DFT results

## Th2Co2Sn (Immm, no. 71)
DFT (r2SCAN) results
volume of the unit cell: 219.6 Å³
number of formula units Z: 2

## rocksalt zirconium carbide (Fm-3m, no. 225)
RPBE results
volume of the unit cell: 105.6 Å³
number of formula units Z: 4

## CaSeF (C2/m, no. 12)
AM05 results
volume of the unit cell: 253.8 Å³
number of formula units Z: 4

## alpha-iron
rev-vdW-DF2 results
volume of the unit cell (2 atoms): 22.12 Å³

## potassium metaborate (KBO2) (R-3c, no. 167)
PBE+D3 results
volume of the unit cell (hexagonal axes): 1029 Å³
number of atoms in the cell: 72

## RbIrOsO6 (Imma, no. 74)
DFT (r2SCAN) results
volume of the unit cell (36 atoms): 514.1 Å³

## CsAu3S2 (P-3m1, no. 164)
DFT (r2SCAN) results
volume of the unit cell: 180.2 Å³
number of formula units Z: 1

## FePt4Ni4 (I4/mmm, no. 139)
MACE-MPA-0 (machine-learned potential) results
volume of the unit cell (Z = 2): 239.5 Å³

## Pb4GeSi7 (P3m1)
DFT (PBEsol) results
volume of the unit cell: 305.9 Å³
number of atoms in the cell: 12

## BaAuSb (I4_1md, no. 109)
PET-MAD-S 1.6 (machine-learned potential) results
volume of the unit cell (12 atoms): 377.4 Å³

## Mn5CoNi4 (P4/m, no. 83)
PET-OMat-S (machine-learned potential) results
volume of the unit cell: 122.4 Å³
number of formula units Z: 1

## VIr2Zn (P4/mmm, no. 123)
PET-OMAD-S (machine-learned potential) results
volume of the unit cell (4 atoms): 53.97 Å³

## MoRuN (I-4m2, no. 119)
DFT (r2SCAN) results
volume of the unit cell: 140.8 Å³
number of atoms in the cell: 12

## HgCd3S2Te2 (P3m1, no. 156)
rev-vdW-DF2 results
volume of the unit cell: 497.4 Å³
number of atoms in the cell: 16

## WMo2N3 (P-6m2)
DFT (PBEsol) results
volume of the unit cell: 118.3 Å³
number of formula units Z: 2
volume per atom: 9.861 Å³

## Ta3VSe10 (Cm)
DFT (PBE) results
volume of the unit cell (28 atoms): 820.8 Å³